The (110) surface of HgCd2Te3 [Cmc21] was studied in the study of adsorption in HSE06 (starting from r2SCAN+rVV10's structures), where its adsorption energy of O by HSE06 equals 2.35 eV, its adsorption energy of S by HSE06 equals 0.92 eV and its adsorption energy of O less that of S by HSE06 equals 1.43 eV.

orthorhombic Nb$_2$ZrC$_2$ (103) [Immm] was studied in the study of adsorption in HSE06 (starting from r2SCAN's structures), where its adsorption energy of O by HSE06 equals -2.53 eV.